DFT results

Within rVV10, Ge3Cl2Br4 (P-3m1, No. 164) is found to have an E_form of -0.93 eV per atom.
LuFe6Co4Si2 (Immm, No. 71) was studied in r²SCAN, where its E_form equals -0.26 eV per atom.
Within r2SCAN+rVV10, GaHPo (Cm, No. 8) is found to have an E_form of -0.14 eV per atom.
Within r²SCAN, Pb2TiSi2O8 (P4bm, No. 100) is found to have an E_form of -2.56 eV per atom.
Na2SiN2 (Ibam) was studied in r²SCAN, where its E_form equals -0.77 eV per atom.
Within GGA-PBEsol, Li8Zn (I4/mmm) is found to have an E_form of -0.03 eV per atom.
La3Pt2Au3 (Cmcm, No. 63) was studied in r²SCAN, where its E_form equals -1.02 eV per atom.
La5Pt2Si2 (Cmce, No. 64) was studied in r²SCAN, where its E_form equals -0.92 eV per atom.